Within r²SCAN+rVV10 shifted to the HSE06 gap, C10H8N2 (P21/c) is found to have a refractive index in the long-wavelength limit of 1.80, an electronic part of the relative permittivity (ε<sub>el</sub>) of 3.25, a RI at 589 nm of 1.87, a long-wavelength birefringence of 0.563, a refractive-index anisotropy at 589 nm of 0.654 and an Abbe no. of 16.
Within r²SCAN+U+rVV10 shifted to the HSE06 gap, Br5 Fe1 K1 Li1 (C2/c) is found to have a refractive index in the long-wavelength limit of 1.88, an electronic part of the relative permittivity (ε<sub>el</sub>) of 3.52, a RI at 589 nm of 2.04, a long-wavelength birefringence of 0.067, a refractive-index anisotropy at 589 nm of 0.149 and an absorption threshold for vertical transitions at α = 1 μm⁻¹ of 2.51 eV.
Within r²SCAN+U+rVV10 shifted to the HSE06 gap, Cl4 Cu1 Fe1 (P-42c) is found to have a refractive index in the long-wavelength limit of 2.18, an electronic part of the relative permittivity (ε<sub>el</sub>) of 4.73, a RI at 589 nm of 3.81, a long-wavelength birefringence of 0.189, a refractive-index anisotropy at 589 nm of 1.319 and an absorption threshold for vertical transitions at α = 1 μm⁻¹ of 2.02 eV.
C9H16N2O4S (P21) was studied in r²SCAN+rVV10 shifted to the HSE06 gap, where its refractive index in the long-wavelength limit equals 1.64, its electronic part of the relative permittivity (ε<sub>el</sub>) equals 2.70, its RI at 589 nm equals 1.66, its long-wavelength birefringence equals 0.080, its refractive-index anisotropy at 589 nm equals 0.086 and its Abbe no. equals 59.
Within r²SCAN+rVV10 shifted to the HSE06 gap, Cl2 Pb2 S1 (P-3m1) is found to have a refractive index in the long-wavelength limit of 2.52, an electronic part of the relative permittivity (ε<sub>el</sub>) of 6.33, a RI at 589 nm of 2.72, a long-wavelength birefringence of 0.126, a refractive-index anisotropy at 589 nm of 0.148 and an absorption threshold for vertical transitions at α = 1 μm⁻¹ of 2.93 eV.
Within r²SCAN+rVV10 shifted to the HSE06 gap, Cl8 K2 Po1 (C2/m) is found to have a refractive index in the long-wavelength limit of 1.82, an electronic part of the relative permittivity (ε<sub>el</sub>) of 3.31, a RI at 589 nm of 1.88, a long-wavelength birefringence of 0.246, a refractive-index anisotropy at 589 nm of 0.289 and an Abbe no. of 18.
Within r²SCAN shifted to the HSE06 gap, CsKBiF6 (P-31c) is found to have a refractive index in the long-wavelength limit of 1.47, an electronic part of the relative permittivity (ε<sub>el</sub>) of 2.15, a RI at 589 nm of 1.49 and a long-wavelength birefringence of 0.015.
Br4 Cs1 (P2<sub>1</sub>/c) was studied in r²SCAN+rVV10 shifted to the HSE06 gap, where its refractive index in the long-wavelength limit equals 2.18, its electronic part of the relative permittivity (ε<sub>el</sub>) equals 4.74, its RI at 589 nm equals 2.39, its long-wavelength birefringence equals 0.736, its refractive-index anisotropy at 589 nm equals 0.990 and its Abbe no. equals 6.1.